{"formula": "Sr2In2Al", "sg": "C2/m, no. 12", "xc": "r2SCAN", "unit cell volume (Z = 4) [Å³]": 617.1, "volume per atom [Å³]": 30.86}
{"formula": "HfW2TaSi4", "sg": "Pm, no. 6", "xc": "PBEsol", "unit-cell volume [Å³]": 239.1, "number of formula units Z": 2, "volume per atom [Å³]": 14.94}
{"formula": "Al4CN2Se", "sg": "I-42m, no. 121", "xc": "PBEsol+D3(BJ)", "cell volume V (Z = 2) [Å³]": 205.8}
{"formula": "Cu3SbTeS3", "sg": "R3m", "xc": "PBEsol", "unit cell volume (hexagonal axes) [Å³]": 499.5, "number of formula units Z": 3}
{"formula": "ordered Cs0.5K0.5GeBr3", "sg": "Pm, no. 6", "xc": "PET-OMAD-S (machine-learned potential)", "unit cell volume [Å³]": 344.4, "number of atoms in the cell": 10}
{"formula": "Hf2Zr2GeSi", "sg": "C2", "xc": "r2SCAN+D3(BJ)-ATM", "volume of the unit cell [Å³]": 229.4, "number of atoms in the cell": 12}
{"formula": "Na2SrSn", "sg": "Pmmn, no. 59", "xc": "r2SCAN", "volume of the conventional unit cell (Z = 2) [Å³]": 264.7, "volume per atom [Å³]": 33.09}
{"formula": "CuAl2", "sg": "Cmcm", "xc": "LDA", "cell volume [Å³]": 165.5, "number of atoms in the cell": 12}
{"formula": "NaAl3P2Se2", "sg": "P-4m2", "xc": "r2SCAN+rVV10", "unit-cell volume [Å³]": 186.1, "number of formula units Z": 1, "volume per atom [Å³]": 23.26}
{"formula": "Ni2GeSi", "sg": "Pmc2_1, no. 26", "xc": "SevenNet-l3i5 (machine-learned potential)", "unit cell volume [Å³]": 102.5, "number of formula units Z": 2}
{"formula": "BaPb2Sc4O9", "sg": "R-3m, no. 166", "xc": "r2SCAN", "cell volume V (hexagonal axes, Z = 3) [Å³]": 681.4}
{"formula": "Tl2Te", "sg": "P-3m1, no. 164", "xc": "r2SCAN+rVV10", "cell volume V [Å³]": 103.6, "number of atoms in the cell": 3}
{"formula": "RhAuPb4", "sg": "I422, no. 97", "xc": "PET-OMat-S (machine-learned potential)", "conventional cell volume [Å³]": 296.2, "number of atoms in the cell": 12, "volume per atom [Å³]": 24.68}
{"formula": "CaSbNO2", "sg": "Ima2, no. 46", "xc": "mBEEF", "cell volume [Å³]": 251.2, "number of atoms in the cell": 20}
{"formula": "CuO", "sg": "C2/c", "xc": "r2SCAN+U+rVV10", "unit cell volume (Z = 32) [Å³]": 624.6, "volume per atom [Å³]": 9.760}
{"formula": "CrFe2Ni5", "sg": "I4/mmm, no. 139", "xc": "SevenNet-0 (machine-learned potential)", "unit cell volume (Z = 2) [Å³]": 177.9}
{"formula": "ScPd2Sb", "sg": "P6_3/mmc, no. 194", "xc": "r2SCAN", "unit cell volume (Z = 2) [Å³]": 148.9}
{"formula": "MgYCuP2", "sg": "P3m1, no. 156", "xc": "MS-B86bl", "unit cell volume [Å³]": 95.87, "number of atoms in the cell": 5}
{"formula": "K2Ag2SnSe4", "sg": "P2/c, no. 13", "xc": "r2SCAN+rVV10", "volume of the conventional unit cell (18 atoms) [Å³]": 494.6}
{"formula": "CaHN", "sg": "Pnma", "xc": "r2SCAN", "unit cell volume (Z = 4) [Å³]": 135.6}
{"formula": "ordered Ge0.5Si0.5O2", "sg": "P312, no. 149", "xc": "MACE-MPA-0+D3(BJ) (machine-learned potential)", "unit-cell volume [Å³]": 200.7, "number of atoms in the cell": 12, "volume per atom [Å³]": 16.73}
{"formula": "Sc2ZrTaN5", "sg": "P-1, no. 2", "xc": "r2SCAN", "volume of the unit cell [Å³]": 225.0, "number of formula units Z": 2, "volume per atom [Å³]": 12.50}
{"formula": "V6CuP", "sg": "P3, no. 143", "xc": "r2SCAN", "unit cell volume [Å³]": 300.7, "number of atoms in the cell": 24}
{"formula": "TiSn3S8", "sg": "R-3m", "xc": "PBEsol", "unit cell volume (hexagonal axes, 36 atoms) [Å³]": 799.9}